Simulation summary

Ba3Mg2In4 (C2/m) by r2SCAN -> unscreened Drude plasma energy 2.34 eV, lowest principal unscreened plasma frequency 1.78 eV, lowest bulk plasmon energy 10.05 eV, −ε1/ε2 at 633 nm 0.15, solar absorptance of an opaque sample 47 %, light transmittance τv of a 10 nm layer 31 %
antifluorite Rh2As by r2SCAN -> unscreened Drude plasma energy 6.31 eV, lowest bulk plasmon energy 12.80 eV, solar absorptance of an opaque sample 43 %, light transmittance τv of a 10 nm layer 26 %, average interband ε₂ between 800 and 2500 nm 14
TiNbMoAl (P4mm, #99) by r2SCAN -> unscreened Drude plasma energy 2.94 eV, lowest principal unscreened plasma frequency 2.70 eV, lowest bulk plasmon energy 20.05 eV, solar absorptance of an opaque sample 40 %, light transmittance τv of a 10 nm layer 13 %, width of the hyperbolic region 0.00 eV
MgNiZn4 (Pmma, #51) by r2SCAN -> unscreened Drude plasma energy 5.92 eV, lowest principal unscreened plasma frequency 5.48 eV, lowest bulk plasmon energy 12.33 eV, −ε1/ε2 at 633 nm 0.16, solar absorptance of an opaque sample 29 %, light transmittance τv of a 10 nm layer 15 %
Ba2Au4InBi3 (P-4m2, #115) by r²SCAN+rVV10 -> unscreened Drude plasma energy 3.65 eV, lowest principal unscreened plasma frequency 2.08 eV, lowest bulk plasmon energy 10.79 eV, solar absorptance of an opaque sample 44 %, light transmittance τv of a 10 nm layer 26 %, width of the hyperbolic region 0.00 eV
MnFeRh4Ga2 (P4/mmm, #123) by r2SCAN -> unscreened Drude plasma energy 3.99 eV, lowest principal unscreened plasma frequency 3.89 eV, lowest bulk plasmon energy 14.61 eV, solar absorptance of an opaque sample 47 %, light transmittance τv of a 10 nm layer 21 %, width of the hyperbolic region 0.00 eV
La8As4P3S (R-3m, #166) by r²SCAN+rVV10 -> unscreened Drude plasma energy 2.56 eV, lowest bulk plasmon energy 0.77 eV, transparency bandwidth above the plasmon resonance 0.35 eV, solar absorptance of an opaque sample 68 %, light transmittance τv of a 10 nm layer 49 %, width of the hyperbolic region 0.00 eV
Pd8BBi2 (C2/m) by r2SCAN -> unscreened Drude plasma energy 4.18 eV, lowest principal unscreened plasma frequency 3.28 eV, −ε1/ε2 at 633 nm 0.29, solar absorptance of an opaque sample 38 %, light transmittance τv of a 10 nm layer 29 %, width of the hyperbolic region 0.00 eV
Sr2NiRh3Sb4 (P-4m2) by r2SCAN -> unscreened Drude plasma energy 4.19 eV, lowest principal unscreened plasma frequency 2.77 eV, lowest bulk plasmon energy 14.53 eV, −ε1/ε2 at 633 nm 0.34, solar absorptance of an opaque sample 42 %, light transmittance τv of a 10 nm layer 44 %
SrPt2Sb2 (I4/mmm, #139) by r2SCAN -> unscreened Drude plasma energy 4.92 eV, lowest principal unscreened plasma frequency 4.82 eV, lowest bulk plasmon energy 13.42 eV, solar absorptance of an opaque sample 44 %, light transmittance τv of a 10 nm layer 20 %, width of the hyperbolic region 0.00 eV
ScNi6Ge4 (P-6m2, #187) by r2SCAN -> unscreened Drude plasma energy 2.90 eV, lowest principal unscreened plasma frequency 2.77 eV, lowest bulk plasmon energy 18.20 eV, solar absorptance of an opaque sample 46 %, light transmittance τv of a 10 nm layer 27 %, width of the hyperbolic region 0.00 eV
DyNi4P2 (P4_2/mnm, #136) by r2SCAN -> unscreened Drude plasma energy 2.83 eV, lowest principal unscreened plasma frequency 2.60 eV, lowest bulk plasmon energy 19.09 eV, −ε1/ε2 at 633 nm 0.23, solar absorptance of an opaque sample 43 %, light transmittance τv of a 10 nm layer 36 %
Mg2Pd3Al5 (Cmc2_1, #36) by r2SCAN -> unscreened Drude plasma energy 4.44 eV, lowest principal unscreened plasma frequency 3.21 eV, lowest bulk plasmon energy 15.69 eV, −ε1/ε2 at 633 nm 0.52, solar absorptance of an opaque sample 31 %, light transmittance τv of a 10 nm layer 22 %
Sc4As3S (Cmmm, #65) by r2SCAN -> unscreened Drude plasma energy 3.90 eV, lowest bulk plasmon energy 17.91 eV, solar absorptance of an opaque sample 61 %, light transmittance τv of a 10 nm layer 39 %, width of the hyperbolic region 0.00 eV, average interband ε₂ between 800 and 2500 nm 3.8
MoZn13 (C2/m) by r2SCAN -> unscreened Drude plasma energy 3.64 eV, lowest principal unscreened plasma frequency 3.06 eV, lowest bulk plasmon energy 13.62 eV, solar absorptance of an opaque sample 39 %, light transmittance τv of a 10 nm layer 14 %, width of the hyperbolic region 0.00 eV
Y2Cu2Sn3 (Cmcm, #63) by r2SCAN -> unscreened Drude plasma energy 2.79 eV, lowest principal unscreened plasma frequency 1.94 eV, lowest bulk plasmon energy 13.87 eV, solar absorptance of an opaque sample 46 %, light transmittance τv of a 10 nm layer 21 %, width of the hyperbolic region 0.00 eV